PBEsol predicts that ε-cobalt metal (P4132) has a plasma energy (carriers by spin, majority) of 4.0 eV, a states at Fermi level (carriers by spin, majority) of 0.16 per eV per atom, an electron phonon coupling lambda (carriers by spin, majority) of 0.07, a transport electron phonon coupling (carriers by spin, majority) of 0.069, a plasma energy (carriers by spin, minority) of 1.2 eV and a states at Fermi level (carriers by spin, minority) of 0.65 per eV per atom.
r2SCAN gives YRhGe (Pnma) a plasma energy (a) of 2.5 eV, a plasma energy (b) of 3.5 eV and a plasma energy (c) of 3.0 eV.
r2SCAN gives Hf3Cu4Ge2 (P-62m) a plasma energy of 2.4 eV, a root mean square Fermi speed of 0.31 ×10⁶ m/s, a coupling weighted logarithmic mean phonon energy of 14 meV, a coupling weighted root mean square phonon energy of 17 meV, a lambda times mean square phonon energy of 100 meV² and a phonon energy below which half of lambda lies of 16 meV.
r2SCAN predicts that Zr3RhIrIn3 (P-6) has a plasma energy of 3.4 eV, a root mean square Fermi speed of 0.52 ×10⁶ m/s, a states of both spins at Fermi level of 0.34 per eV per atom, an electron phonon coupling lambda of 0.27, a transport electron phonon coupling of 0.30 and a phonon energy below which half of the transport coupling lies of 14 meV.